First-principles data

MnTa₁₁ (Cmmm, No. 65) | r²SCAN | conventional cell volume (Z = 2) 419.3 Å³ | volume per atom 17.47 Å³
SnCa₂P₂ (Cmc2₁, No. 36) | mBEEF | conventional cell volume 497.9 Å³ | number of formula units Z 4
NbW₂TiC₄ (Pmm2, No. 25) | GGA-PBE | conventional cell volume 87.08 Å³ | number of formula units Z 1
AgBi3Se6 (P-1) | PBEsol+D3(BJ) (remark: doubtful: it relaxed to a cell whose proportions differ from the given one's by over 8%) | conventional cell volume 247.0 Å³ | number of formula units Z 1
Sn₅Mn₆YGe (P6̄m2, No. 187) | r²SCAN | conventional cell volume (13 atoms) 242.8 Å³
NiCu₃La₆ (Amm2, No. 38) | HSE | conventional cell volume (20 atoms) 546.8 Å³ | volume per atom 27.34 Å³
AlGa₂Mn₆ (C2/m, No. 12) | GGA-PBEsol (remark: doubtful) | conventional cell volume (Z = 2) 208.0 Å³
CuAg₃Cl₄ (I4̄2m, No. 121) | mBEEF | conventional cell volume 416.7 Å³ | number of atoms in the cell 16
IrCoSb₆ (Pn3̄, No. 201) | r²SCAN | conventional cell volume 777.9 Å³ | number of formula units Z 4
NiMnY (P6₃/mmc, No. 194) | r²SCAN | conventional cell volume 113.1 Å³ | number of formula units Z 2
TaNbCN (C2) | DFT-LDA | conventional cell volume (Z = 8) 345.1 Å³ | volume per atom 10.78 Å³
TiS₂ (titanium disulfide) (P3̄m1, No. 164) | GGA-PBE | conventional cell volume (Z = 1) 66.60 Å³ | volume per atom 22.20 Å³
InYSe₂ (R3̄m, No. 166) | r²SCAN | conventional cell volume (hexagonal axes) 343.3 Å³ | number of formula units Z 3
zincblende gallium arsenide | PET-OMATPES (a learned potential that was trained on r2SCAN), at its own relaxed structure and not DFT's | conventional cell volume (Z = 4) 182.2 Å³ | volume per atom 22.78 Å³
In2AlN2Sb (Imm2) | GGA-PBEsol | conventional cell volume 225.8 Å³ | number of atoms in the cell 12
Mo₂VTa₃ (P4/mmm, No. 123) | MACE-MPA-0 (machine-learned potential) | conventional cell volume 99.45 Å³ | number of formula units Z 1 | volume per atom 16.58 Å³